DFT results

[PET-MAD-S 1.6 (machine-learned potential)] In2B4As3Sb3 (P3m1): unit cell volume = 245.0 Å³, number of atoms in the cell = 12, volume per atom = 20.41 Å³
[r2SCAN] Mo3WPt8 (Immm): volume of the conventional unit cell (24 atoms) = 369.1 Å³, volume per atom = 15.38 Å³